| Compound | Space group | Method | Result |
|---|---|---|---|
| rhombohedral Cd4Se3Te | #160 | BEEF-vdW | conventional cell volume (hexagonal axes, 24 atoms) 772.3 Å³ |
| ZnAs2 | P21/c | DFT-HSE06 | conventional cell volume (Z = 8) 567.6 Å³ |